Computed values

CsCoAmSe3 (space group Cmcm) by r2SCAN+rVV10 -> band centre from the Fermi level (filled shells, Am 5f) -0.81 eV, electrons per atom (filled shells, Se 4p) 4.7, band centre from the Fermi level (filled shells, Se 4p) -2.54 eV
Zr3FeCo8 (space group P-4m2, #115) by r2SCAN -> shear modulus 72 GPa, Young's modulus 189 GPa
Zr8Fe2Zn (space group C2/m, #12) by r2SCAN -> electrons per atom (filled shells, Zr 4d) 3.2, band centre from the Fermi level (filled shells, Zr 4d) -1.61 eV, electrons per atom (filled shells, Fe 3d) 6.9, band centre from the Fermi level (filled shells, Fe 3d) -1.88 eV, electrons per atom (filled shells, Zn 3d) 9.9, band centre from the Fermi level (filled shells, Zn 3d) -6.93 eV
NiAgCu2 (space group P4mm, #99) by MACE-MPA-0 (machine-learned potential) -> elastic constant C44 71.11 GPa, Poisson's ratio (Hill average) 0.338, longitudinal speed of sound in a polycrystal 4.493 km/s, transverse speed of sound in a polycrystal 2.224 km/s, elastic Debye temperature 314.0 K
Ba7Zr(BO3)6 (space group R-3, #148) by r2SCAN -> static dielectric constant 12.4
Pb3SeTe2 (space group I4/mmm, #139), at a pressure of 3 GPa by r2SCAN -> volume 31.3 Å³ per atom
AgHgSeCl (space group Pbam, #55) by r2SCAN+rVV10 -> field gradient Vzz (Ag) 13.1 ×10²¹ V/m², field gradient's asymmetry (Ag) 0.04, field gradient Vzz (Se) -21.0 ×10²¹ V/m², field gradient's asymmetry (Se) 0.07, field gradient Vzz (Cl) 5.02 ×10²¹ V/m², field gradient's asymmetry (Cl) 0.19
Ba3InN3 (space group P6_3/m, #176) by PET-OMat-S+D3(BJ) (machine-learned potential) -> elastic constant C44 27.05 GPa, Poisson's ratio (Hill average) 0.266, longitudinal speed of sound in a polycrystal 4.052 km/s, transverse speed of sound in a polycrystal 2.287 km/s, elastic Debye temperature 262.0 K